Simulation summary

formula  space group  method  D(EF) [per eV per atom]
SrAu4Zn2Al  R-3m  r2SCAN  0.35
MgPd7Se2  I4/mmm  r2SCAN  0.73
Fe3Ni4  Immm  r2SCAN  0.73
SrMgCu  C2/m  r2SCAN  0.66